DFT results

CaH12O6Cl2 (P321) was studied in DFT (PBEsol), where its length of lattice vector a equals 7.756 Å and its c equals 3.901 Å. Experimentally, CaH12O6Cl2 (P321) has a = 7.86 Å.

A P substitutional on Si in F1 K5 O13 Si4 Y2 (P2_1/m) (site 2e at 0.21 0.25 0.08, in the growth that favours it most) was studied in r2SCAN with HSE06 band edges, where its formation energy at the VBM for charge state +1 equals -3.04 eV and its formation energy at the VBM for charge state -1 equals 6.33 eV.

the C8H8BF2LiN2O4 (010) surface (P2_1/m) (N (out of ON) termination above C, 2 H, C, C, 2 H, 2 H, C, C, 2 H, C, ON, O, C, LiBF2, C, O, ON, C, 2 H, C, C, 2 H, 2 H, C, C, 2 H, C, ON and O and, on the other side, O (out of ON) termination above O, C, LiBF2, C, O, ON, C, 2 H, C, C, 2 H, 2 H, C, C, 2 H, C, ON, O, C, LiBF2, C, O, ON and C) was studied in r2SCAN+rVV10, where its average surface formation energy equals 0.22 J/m2, its height of occupied surface states above the valence-band maximum (VBM) equals 0.27 eV and its mean tensile surface stress averaged over in-plane directions equals 0.0 N/m.

Within PET-OMat-S (machine-learned potential), Al1 Cr2 Fe1 (Pmmm) is found to have a lowest ω_opt(Γ) (< 0 if imaginary) of 139.7 cm^-1.